Calculated properties

Calculations on paraelastic NdP5O14 with r2SCAN meta-GGA yield a ΔE(VB1–VB2) of 0.00 eV.
Calculations on orthorhombic NiNdO3 with r2SCAN meta-GGA yield a spectral width of the hyperbolic region of 0.00 eV, a C*_ab of 5, a color coordinate L* of 57.4, an a* (CIE 1976 L*a*b*) of 1, a yellowness (b*) of 5 and a lowest plasma energy ħω_p over all polarisations of 2.83 eV.
Calculations on AlSc5YN7 (R3m) (-2% uniaxial strain along [1-100]) with r2SCAN meta-GGA yield a cell volume per atom of 11 Å^3/atom.
Calculations on K7TaS6O24 (R-3) with r2SCAN meta-GGA yield an electron density-of-states effective mass of 28 mₑ, an effective conduction band density of states (300 K) of 3.7e+21 per cm³, an E_CB2 − E_CB1 of 0.00 eV, a m*_DOS,h of 34 mₑ, a N_v at 300 K of 4.9e+21 per cm³ and a ΔE(VB1–VB2) of 0.00 eV.